| Crystal | Space group | System | Functional | Remark | Result |
|---|---|---|---|---|---|
| RbCs₂NbO₄ | No. 121 | - | DFT-r2SCAN | - | Debye temperature from elastic constants 129.6 K |
| CoNiIn₃ | No. 21 | - | DFT (LDA) | the magnetic order is undecided | highest magnetic moment on any atom 0.82 μB; net magnetization 0.11 T; abs((N_↑ − N_↓)/(N_↑ + N_↓)) at EF 53 %; E(lowest non-FM order) − E(FM) 0.0 meV per magnetic atom |
| CaNb(PO₄)₂ | No. 12 | (001)-oriented surface, terminated by half a layer of Ca over O, from the bulk band edges | DFT-r2SCAN | - | E_vac − E_CBM 1.87 eV |
| MnH₁₀C₈O₁₂ | No. 2 | - | r2SCAN+U+rVV10 | - | elastic tensor component C45 -4.0 GPa; elastic tensor component C46 0.0 GPa; elastic tensor component C56 4.1 GPa |